DFT results

formula  symmetry  functional  remark  energy of mixing from SnAs and SnSb in the Fm-3m structure [meV/atom]
Sn$_4$SbAs$_3$  No. 221  PET-OMAD-S (machine-learned potential)  doubtful: the cell and its end members may not have kept one structure  36.46